Task: estimate the r2SCAN result for TiO2 (titanium oxide) (C2/m, monoclinic).
Answer: unit cell volume 450.4 Å³, number of formula units Z 12 and volume per atom 12.51 Å³

Task: estimate the revPBE+D3(BJ) result for CaHBr (P4/nmm) (remark: doubtful: it relaxed to a cell whose proportions differ from the given one's by over 8%).
Answer: cell volume V (6 atoms) 109.6 Å³ and volume per atom 18.26 Å³

Q: What does r2SCAN+rVV10 give for Ca3V2O8 (calcium vanadium oxide) (C2/m, monoclinic)?
A: The cell volume V (26 atoms) is 329.4 Å³.

Q: What does r2SCAN give for Na3RbK2Bi2 intermetallic (P3m1, trigonal)?
A: The volume of the unit cell (8 atoms) is 317.1 Å³ and the volume per atom is 39.64 Å³.

Task: estimate the HSEsol result for NaGaTe2 (sodium gallium telluride) (I4/mcm, tetragonal).
Answer: conventional cell volume (Z = 4) 445.1 Å³

Q: What does PBEsol give for YIn3GaN5 (yttrium indium gallium nitride) (R3m, rhombohedral)?
A: The unit cell volume (hexagonal axes, 30 atoms) is 453.6 Å³.

Q: What does PBEsol give for HfO2 (C2/m)?
A: The conventional cell volume is 513.3 Å³ and the number of atoms in the cell is 30.

Task: estimate the SevenNet-0 (machine-learned potential) result for IrFe intermetallic (R-3m, rhombohedral).
Answer: unit-cell volume (hexagonal axes) 76.12 Å³ and number of atoms in the cell 6

Task: estimate the r2SCAN+rVV10 result for RhBi3 (Cmcm).
Answer: unit cell volume 413.8 Å³, number of atoms in the cell 16 and volume per atom 25.86 Å³

Task: estimate the r2SCAN+rVV10 result for GaHgGeSi4As3 (P1, triclinic).
Answer: unit cell volume (Z = 1) 222.3 Å³ and volume per atom 22.23 Å³

Q: What does SevenNet-0 (machine-learned potential) give for NiPd2Sb4 (Cm)?
A: The conventional cell volume is 297.5 Å³, the number of atoms in the cell is 14 and the volume per atom is 21.25 Å³.

Task: estimate the r2SCAN result for Hf3MnIr2 intermetallic (Cmmm, orthorhombic).
Answer: unit cell volume 201.2 Å³ and number of formula units Z 2